DFT results

[r²SCAN] NiSi(101)/Si(111) interface with S substituted for Si, sheet concentration of 1.95×10¹⁴ atoms/cm² (remark: an idealized interface; this method failed its lab check): segregation energy (from the interior of Si) = -3.07 eV, segregation energy (from the interior of NiSi) = -2.50 eV, partition energy (inside NiSi less inside Si) = -0.58 eV, shift of the electron barrier (doped less clean) = -0.15 eV
[r²SCAN] MoSi2(001)/Si(110) interface with Bi substituted for Si, sheet concentration of 0.8×10¹⁴ atoms/cm² (remark: the contact is strongly strained; the reference site may not be converged; an idealized interface; this method failed its lab check): segregation energy (from the interior of Si) = -1.01 eV, segregation energy (from the interior of MoSi2) = -2.86 eV
[HSE] Sn-for-Ge or Sn-for-Si substitution at the heterointerface of SiO2 on (001)-oriented Si0.75Ge0.25, sheet concentration of 1.66×10¹⁴ atoms/cm² (remark: an idealized interface; this method failed its lab check): segregation energy (from the interior of Si0.75Ge0.25) = -0.11 eV, potential step from the dopant (rise of SiO2's bands against Si0.75Ge0.25's) = -0.01 eV
[r²SCAN] substitutional N at the SiO2/Si(001) interface, Si site, dimer model, sheet concentration of 1.69×10¹⁴ atoms/cm² (remark: another sort of site lies lower; a lone dopant may differ; an idealized interface; this method failed its lab check): segregation energy (from the interior of Si) = -1.11 eV, potential step from the dopant (rise of SiO2's bands against Si's) = -0.05 eV
[HSE] B in place of Ge at the interface of TiGe2(010) on Ge(001), 1.24×10¹⁴ per cm² (remark: another sort of site lies lower; the contact is strongly strained; an idealized interface; the same calculation in r2SCAN failed its lab check): segregation energy (from the interior of Ge) = -1.00 eV, segregation energy (from the interior of TiGe2) = -1.89 eV, partition energy (inside TiGe2 less inside Ge) = 0.89 eV